formula; symmetry; system; functional; remark; result
CdSe; P6_3mc; -; r2SCAN+rVV10 and r2SCAN; -; "stiffness matrix element C11 74.4 GPa; stiffness matrix element C12 47.4 GPa; stiffness matrix element C13 40.0 GPa; stiffness matrix element C33 83.1 GPa; stiffness matrix element C44 12.2 GPa"
Pt2B; Pnma; -; r²SCAN; -; "unscreened plasma frequency 5.57 eV; Fermi velocity vF (rms) 7.22 ×10⁵ m/s; ρ0 × λ 12.1 ×10⁻¹⁶ Ω m²; plasma frequency along the direction where it is lowest 4.82 eV; maximum plasma frequency 6.23 eV; ρλ along the most favorable axis 9.88 ×10⁻¹⁶ Ω m²"
Zr4RhSi; I422; -; GGA-PBEsol; -; "ρph(300 K) along the most conductive axis 48.58 uOhm cm; ratio of the largest to the smallest principal resistivity 4.03; phonon contribution to the electrical resistivity at 77 K (Ziman formula) 16.70 uOhm cm; temperature coefficient of resistivity (TCR) due to electron-phonon scattering at 300 K 0.357 % per K; Drude scattering time τ at 300 K 8.1 fs; plasma frequency (PBEsol) 2.49 eV"
Ta2Nb4C3As3; C2/c; -; r²SCAN; -; "barycentre of the filled part of the As 4s band referenced to the Fermi energy -12.10 eV; n(As 4p) per atom summed over filled states 3.6; barycentre of the filled part of the As 4p band referenced to the Fermi energy -4.17 eV"
VCu3Zn2; P4/mmm; -; r²SCAN; -; "hyperbolic window width 0.00 eV; absorptive part ε2 of the interband dielectric function averaged from 800 to 2500 nm 44"
Ce2NpHfN4; P2/m; -; r²SCAN; -; Fermi-level DOS including spin-orbit effects 0.66 per eV per atom
BaGaGe2As3; Pnma; -; r2SCAN+rVV10; -; formation energy per atom -0.55 eV atom⁻¹
K2TiSi3O9; P63/m; at 300 K; r²SCAN; -; "CV 2.14 MJ/(m³ K); cubic-to-harmonic force ratio in percent at classical thermal displacements 14"
Y2Ni2Ag; P4/mbm; -; r²SCAN; -; "EFG Vzz (Ag) 9.47 ×10²¹ V/m²; EFG asymmetry parameter η at the Ag site 0.00"
GeSi3; R-3m; -; r²SCAN; -; volume 20.7 Å³ per atom
Co2P3O10; C2/c; -; HSE; -; theoretical energy band gap 0.17 eV
C5H5Br5; P2_1/c; -; r2SCAN+rVV10; -; formation energy per atom -0.05 eV atom⁻¹
KLiZrSe3; P2_1/m; -; HSE; -; "theoretical smallest direct band-gap energy Eg,dir 1.76 eV; theoretical band gap with SOC 1.62 eV; theoretical direct band gap with SOC 1.62 eV"
NbSi2 on 4H-SiC(0001); -; -; r2SCAN with HSE06 band edges; this method failed its lab check; "Ec − EF at the interface 1.68 eV; EF − Ev at the interface 1.46 eV"
Ba2ReH7; Cm; -0.8% isotropic strain within the (001) plane; HISS+SOC; -; theoretical minimum direct band gap 2.954 eV
Zn2SnSe4; I-42m; at 600 K; r2SCAN+rVV10; -; "lattice thermal conductivity along the a axis within a single 100 nm grain 1.6 W/mK; b-axis lattice thermal conductivity of a single 100 nm grain 1.6 W/mK; κL along c in a single 100 nm grain 2.3 W/mK"